Simulation summary

Zn3BeAl8O16 (I-42d)
functional: DFT (r2SCAN)
cell volume V (Z = 4): 1019 Å³
volume per atom: 9.100 Å³

La1 O6 Ta1 Th1 (P6̄2c)
functional: DFT (r2SCAN)
cell volume V: 787.9 Å³
number of atoms in the cell: 54

I2 Se2 Sn3 (R3̄m)
functional: optB86b-vdW
cell volume V (hexagonal axes, Z = 3): 682.3 Å³

C3 Nb2 O3 Sc4 (P3̄m1)
functional: DFT (r2SCAN)
cell volume V: 136.6 Å³
number of formula units Z: 1